First-principles data

When orthorhombic TaCr2C [Cmmm] is calculated with r2SCAN meta-GGA, the cell volume (Z = 2) is 94.35 Å³.
When cubic perovskite RbVF3 is calculated with r²SCAN+U, the volume of the conventional unit cell is 73.45 Å³, the number of atoms in the cell is 5 and the volume per atom is 14.69 Å³.
We ran r2SCAN meta-GGA on tetragonal Ta2WB2 [P4/mbm] and found that its cell volume is 121.6 Å³ and its number of formula units Z is 2.
When tetragonal ZnBi2O6 [P4_2/mnm] is calculated with GGA-PBE, the cell volume is 242.3 Å³, the number of atoms in the cell is 18 and the volume per atom is 13.46 Å³.
We ran PET-OMat-S (machine-learned potential) on triclinic Ta8Ag3Au [P1] and found that its unit cell volume (Z = 1) is 217.9 Å³ and its volume per atom is 18.16 Å³.
We ran PBE+D3(BJ) on trigonal Bi5SbTe5Se [P3m1] and found that its volume of the unit cell (Z = 1) is 389.1 Å³.
We ran GFN1-xTB (tight binding) on cubic Pt4Se3S [Pm-3m] and found that its cell volume is 146.2 Å³ and its number of atoms in the cell is 8.
We ran PET-OMat-S (machine-learned potential) on orthorhombic RbNbSe3 [Cmc2_1] and found that its unit cell volume (20 atoms) is 619.0 Å³.
We ran r²SCAN+rVV10 on monoclinic VSbO5 [P2_1/m] and found that its volume of the unit cell is 162.3 Å³ and its number of formula units Z is 2.
We ran r²SCAN+rVV10 on tetragonal BaXeF8 [P422] and found that its unit cell volume is 145.3 Å³ and its number of formula units Z is 1.
We ran r²SCAN+rVV10 on monoclinic IrSbP [P2_1] and found that its unit cell volume is 221.4 Å³, its number of atoms in the cell is 12 and its volume per atom is 18.45 Å³.
We ran r2SCAN meta-GGA on monoclinic Si2GeN4 [P2_1/m] and found that its cell volume is 155.2 Å³ and its number of atoms in the cell is 14.
When trigonal Sn3Ge2Si [P3m1] is calculated with GGA-PBE, the unit-cell volume is 175.6 Å³ and the number of formula units Z is 1.
We ran r²SCAN+rVV10 on trigonal BaV2CoO8 [P-3] and found that its unit-cell volume (12 atoms) is 169.1 Å³.
We ran r²SCAN+rVV10 on orthorhombic GeSi2As3 [Cmc2_1] and found that its unit cell volume (48 atoms) is 1113 Å³.
We ran GGA-PBE on orthorhombic Pt3Cd3Ga2 [Pmm2] and found that its unit cell volume is 149.3 Å³ and its number of formula units Z is 1.
When tetragonal NbRuAl2 [P4/mmm] is calculated with MACE-MPA-0 (machine-learned potential), the conventional cell volume (4 atoms) is 60.57 Å³.
When tetragonal KScZr2O6 [P4/mmm] is calculated with GGA-PBE, the unit cell volume is 136.6 Å³ and the number of atoms in the cell is 10.
We ran r2SCAN meta-GGA on ZnMoN2 [P63/mmc] and found that its cell volume (Z = 2) is 78.15 Å³.
When CdSnSeTe [R3m] is calculated with PET-OMAD-S (machine-learned potential), the volume of the conventional unit cell (hexagonal axes, 12 atoms) is 415.4 Å³.
When CdHgTe2 [I-42d] is calculated with r2SCAN meta-GGA, the unit cell volume (16 atoms) is 565.9 Å³.
We ran r²SCAN+rVV10 on monoclinic zinc tetraphosphide (ZnP4) [P2_1/c] and found that its volume of the unit cell (10 atoms) is 181.4 Å³.
When orthorhombic Nb5Ge [Cmmm] is calculated with GGA-PBEsol, the unit-cell volume (12 atoms) is 204.1 Å³ and the volume per atom is 17.01 Å³.
We ran rev-vdW-DF2 on monoclinic Hf2TaSe4Te2 [C2/m] and found that its conventional cell volume is 463.6 Å³ and its number of formula units Z is 2.